Crystal & Space group & Method & Remark & Magnetic moment [μB/formula unit] \\
\hline
CsLiIrCl6 & P312 & DFT-LDA & another spin order may be lower & 0.93 \\